{"formula": "NaAu(CN3S2)2·3H2O", "sg": "P-1, #2", "case": "(010) facet, top layer H, then H and O", "xc": "r2SCAN+rVV10", "surface energy per unit area [J/m²]": 0.23}
{"formula": "AlAuPdPt", "sg": "P4mm, #99", "xc": "DFT (r2SCAN)", "electric field gradient (EFG) V_zz at palladium nuclei [×10²¹ V/m²]": 2.63, "η_Q(Pd)": 0.00, "magnitude of the Pd quadrupole coupling constant [MHz]": 42.0, "frequency of the uppermost Pd NQR line [MHz]": 12.6, "electric field gradient (EFG) V_zz at aluminum nuclei [×10²¹ V/m²]": -0.66, "η_Q(Al)": 0.00}